Compound  Space group  Case  Method  Remark  Highest Γ-point phonon frequency [1/cm]
kesterite Cu2ZnGeTe4  -  -0.5% biaxial strain in the (001) plane  GGA-PBEsol  without LO-TO splitting  213
Mg2SeTe  R-3m, rhombohedral  -  WC  without LO-TO splitting  309
Ba2CoZnO2Se2  P3m1  on the lattice of Sr2CoZnO2Se2  SevenNet-0 (machine-learned potential)  without LO-TO splitting  550
VTe2  P-3m1  +2.4% shear strain between [1-100] and [0001]  r2SCAN+D3(BJ)  doubtful: the cells may be in different spin or electronic states, so their differences needn't come from the stated change; without LO-TO splitting  265